DFT results

With r2SCAN+U+rVV10, we obtain for NH6VP2O6 (Cmc2_1) an E_hull of 0.0 meV/atom and a density of 2.48 g/cm³.

With DFT (r2SCAN), we obtain for HoVO4 (I41/amd) (at 300 K) a phonon frequency below which 50% of the heat is carried of 66 cm-1 and a phonon frequency below which 90% of the heat is carried of 176 cm-1.

With r2SCAN+rVV10, we obtain for SnInSe3 (P-31m) a selenium 4p occupation number per atom of 4.4 and a centre of gravity of the occupied Se 4p states with respect to the top of the valence band of -2.39 eV.

With RPA@r2SCAN, we obtain for ScSiO (R-3m) an E_f of -2.20 eV atom⁻¹.

Calculations on Sn2Ni2NbSc (R3m) with DFT (r2SCAN) yield a main Raman peak position of 226 cm-1, a percent area of the most intense Raman band of 47, a Raman scattering efficiency of the most intense mode of 16000 ×10⁻⁹ per cm per sr, a total Raman scattering efficiency of 34000 ×10⁻⁹ per cm per sr and a mean ε∞ of 20.89.

With DFT (r2SCAN), we obtain for Ni6Y12Sb (Im-3) a net spin magnetic moment including spin–orbit interaction of 1.22 μB per formula unit.

Calculations on ZnBeS2 (Pna21) with r2SCAN with spin–orbit coupling yield a spin-orbit splitting energy Δ0 of the valence band of 0.075 eV, a SOC-induced valence-band spin splitting of 0.00 meV and a conduction band spin-splitting energy of 0.00 meV.

Calculations on Rb2CrAs2 (Ibam) with r2SCAN+rVV10 yield an atomic volume of 32.1 Å³/atom.

With DFT (r2SCAN), we obtain for WZr2Si2 (P4/mbm) an interband part of Im ε(ω) at a photon energy of 0.5 eV of 63, an interband part of Im ε(ω) at a photon energy of 0.75 eV of 38, an interband part of Im ε(ω) at a photon energy of 1 eV of 32, an interband part of Im ε(ω) at a photon energy of 1.25 eV of 34, an interband part of Im ε(ω) at a photon energy of 1.5 eV of 30 and an interband part of Im ε(ω) at a photon energy of 2 eV of 20.

With M11-L, we obtain for WRb3O3F3 (R3) a calculated energy gap of 4.92 eV.

Calculations on C2H6ClCuSe (P2_1/c) with r2SCAN+rVV10 yield a calculated 1L band gap of 2.92 eV.

Calculations on Cu2BaGeS4 (P3_121) with r2SCAN with spin–orbit coupling yield a Seebeck coefficient along a at zero doping and T = 900 K of -488 μV/K and an undoped c-axis Seebeck coefficient at 900 K of -766 μV/K.